Simulation summary

compound & symmetry & functional & remark & result \\
\hline
monoclinic PbSnFe$_{10}$ & C2/m & mBEEF & another spin order may be lower & total magnetic moment per formula unit 26.18 μ_B \\
CrFe2Ru & I4/mmm & BEEF-vdW & doubtful; another spin order may be lower & net moment 1.39 μB/formula unit \\
cubic TiNi$_{4}$GeO$_{8}$ & F-43m & r2SCAN+U & - & total magnetic moment 0.00 μB per formula unit \\
Tl2PdBr3F & Amm2 & r2SCAN+rVV10 & - & total spin moment 0.00 μB/formula unit \\
SrFeSbO5 & C2/c & r2SCAN+U & - & total magnetic moment per formula unit 0.00 μB \\
rhombohedral SnCdS$_{2}$ & R-3m & r2SCAN meta-GGA & - & total magnetic moment per formula unit 0.00 μ_B \\
orthorhombic Al$_{6}$Ir$_{5}$Fe & Cmmm & r2SCAN meta-GGA & - & total magnetic moment per formula unit 0.00 μB \\
orthorhombic Pu$_{2}$KF$_{11}$ & Ibam & r2SCAN+U & - & total spin moment 0.00 μB/formula unit \\
orthorhombic Co$_{3}$FeB$_{2}$ & Fmm2 & DFT (PBEsol) & - & total spin moment per formula unit 4.85 μB \\
tetragonal AlVFe$_{2}$ & P4/mmm & DFT (PBEsol) & - & net moment per formula unit 0.00 μB \\
EuPdIn4 & Cmcm & r2SCAN meta-GGA & - & total spin moment 0.00 μB per formula unit \\
AlB2-type VB2 & P6/mmm & r2SCAN+D4 & - & magnetic moment 0.00 μB per formula unit \\
orthorhombic PS & Pbcn & r2SCAN+D4 & - & total spin moment per formula unit 0.00 μB \\
cubic AlIrZrMg & F-43m & r2SCAN meta-GGA & - & magnetic moment 0.00 μB/formula unit \\
CdSrCrSnO6 & F-43m & r2SCAN+SOC & another spin order may be lower & magnetic moment per formula unit 2.0 μB \\
monoclinic Ga$_{4}$AuAg$_{3}$Te$_{8}$ & Pc & r2SCAN+rVV10 & - & magnetic moment 0.00 μB/formula unit \\
trigonal Pt$_{2}$La$_{2}$SiAs & P-3m1 & r2SCAN meta-GGA & - & net magnetic moment 0.00 μB per formula unit \\
cubic PtNiMnSc & F-43m & HSE06 hybrid DFT & another spin order may be lower & net moment per formula unit 5.80 μB \\
tetragonal Ti$_{2}$Sm$_{2}$O$_{5}$S$_{2}$ & I4/mmm & HSE06 hybrid DFT & other calculations of this phase find no net moment & magnetic moment 10.00 μB per formula unit \\
orthorhombic PuMgRbSe$_{3}$ & Cmcm & r2SCAN+rVV10 & - & net moment 0.00 μB/formula unit \\
monoclinic Co$_{3}$Ir$_{6}$ScZr$_{2}$ & C2/m & DFT (PBEsol) & another spin order may be lower & total spin moment 0.75 μB per formula unit \\
Ac3GaN & Pm-3m & r2SCAN+rVV10 & - & net moment 0.00 μB/formula unit \\
Pr3HfSb5 & P63/mcm & r2SCAN meta-GGA & 4f moments left out & magnetic moment 0.00 μB/formula unit \\
tetragonal Pt$_{5}$Fe$_{4}$ & I4/mmm & r2SCAN meta-GGA & the magnetic order is undecided & net magnetic moment 14.9 μB/formula unit \\